Compound, Symmetry, Theory, Remark, Result
zirconium orthosilicate, F-43m, PBE+U, -, cell volume (Z = 4) 574.7 Å³
MnTiCl6, R-3, hybrid DFT (HSE06), -, unit cell volume (hexagonal axes) 558.0 Å³; number of formula units Z 3; volume per atom 23.25 Å³
MgCu2-type SrAl2, Fd-3m, DFT-PBEsol, -, unit-cell volume 549.5 Å³; number of formula units Z 8
Mg2PbZnTe4, Cm, vdW-DF-cx, doubtful: this method may have relaxed the cell to another structure than the given one, cell volume 504.9 Å³; number of atoms in the cell 16
Hg2SSe, R-3m, DFT-PBE, -, volume of the unit cell (hexagonal axes) 276.6 Å³; number of formula units Z 3
Ba6Al4(B6O13)(B6O14)(BO3)2, P-1, BLYP, -, volume of the conventional unit cell 1523 Å³; number of atoms in the cell 114
ScIn17N18, R3m, r2SCAN+rVV10, -, "volume of the conventional unit cell (hexagonal axes, 108 atoms) 1662 Å³"
titanium diphosphide, I4/mcm, DFT-PBEsol, -, unit cell volume 175.0 Å³; number of atoms in the cell 12; volume per atom 14.58 Å³
Sc4Fe2AlSi3, P-1, DFT (r2SCAN), -, volume of the unit cell (Z = 2) 340.2 Å³; volume per atom 17.01 Å³
HfNiSi2, P4/nmm, PET-OMat-S (machine-learned potential), -, conventional cell volume (Z = 2) 119.4 Å³
Al3BC, Pnma, DFT (r2SCAN), -, cell volume (Z = 4) 241.2 Å³; volume per atom 12.06 Å³
RuSn2, P4_2/mnm, DFT-PBEsol, -, volume of the unit cell (Z = 2) 140.4 Å³; volume per atom 23.39 Å³
lithium hexafluorophosphate, R-3, DFT (r2SCAN), -, "unit-cell volume (hexagonal axes, 24 atoms) 257.4 Å³"
lithium niobite, P6_3/mmc, DFT-PBE, -, unit cell volume 77.75 Å³; number of formula units Z 2
Ba2Pd3Al9, C2/c, DFT (r2SCAN), -, volume of the unit cell (Z = 4) 1068 Å³
CsKSe, P4/nmm, DFT (LDA), -, unit cell volume (Z = 2) 216.7 Å³